Calculated properties

ZnTcF6 (space group R-3)
functional: r2SCAN
cell volume (hexagonal axes): 308.2 Å³
number of atoms in the cell: 24
volume per atom: 12.84 Å³

Pb2Nb2O7 (space group C2/m)
functional: HSE06
volume of the unit cell (Z = 2): 398.6 Å³